DFT results

compound & space group & method & result \\
\hline
SnIrBa2N & P4/mmm & r²SCAN+rVV10 & unscreened plasma energy of free electrons 4.22 eV; least unscreened plasma energy over polarisations 3.53 eV; lowest plasmon 10.53 eV; plasmonic quality −ε1/ε2 at 633 nm 0.98; sunlight absorbed by an opaque piece 42 % \\
AlGe & Cm & r²SCAN & unscreened plasma energy of free electrons 6.15 eV; least unscreened plasma energy over polarisations 2.20 eV; lowest plasmon 15.45 eV; sunlight absorbed by an opaque piece 43 %; width of hyperbolic range 0.63 eV \\
BiSnAu2 & Pm & r²SCAN & unscreened plasma energy of free electrons 7.80 eV; least unscreened plasma energy over polarisations 7.03 eV; lowest plasmon 10.80 eV; plasmonic quality −ε1/ε2 at 633 nm 1.1; sunlight absorbed by an opaque piece 21 %; daylight through a 10 nm film 20 % \\
BiGa3In2 & C2/m & r²SCAN & unscreened plasma energy of free electrons 4.48 eV; least unscreened plasma energy over polarisations 3.31 eV; lowest plasmon 12.43 eV; plasmonic quality −ε1/ε2 at 633 nm 0.63; sunlight absorbed by an opaque piece 26 %; daylight through a 10 nm film 13 % \\